Computed values

Task: estimate the RPBE result for CdI2-type VCl2 in P-3m1 (remark: it relaxed far from the starting structure; in its own antiferromagnetic order).
Answer: magnetic moment 0.00 μB per formula unit

Task: estimate the GAM result for Cu2FeAlO4 in P-3m1 (remark: other calculations of this phase find no net moment).
Answer: magnetic moment 4.98 μB per formula unit

Q: What does r²SCAN+U+rVV10 give for K3Mn2Br3Cl4 in Immm?
A: The magnetic moment is 0.00 μB per formula unit.

Q: What does r²SCAN give for Tb2Al3C3H2 in R3m (remark: 4f moments left out)?
A: The magnetic moment is 0.00 μB per formula unit.

Q: What does r²SCAN give for FeB in Cmcm?
A: The magnetic moment is 1.9 μB per formula unit.

Q: What does r²SCAN give for K3IrO2 in P42/mnm?
A: The magnetic moment is 2.00 μB per formula unit.

Task: estimate the r²SCAN result for Ca4As2S in I-42d.
Answer: magnetic moment 0.00 μB per formula unit

Task: estimate the r²SCAN result for BaTi28Tc26Pd4 in P4/mmm.
Answer: magnetic moment 0.00 μB per formula unit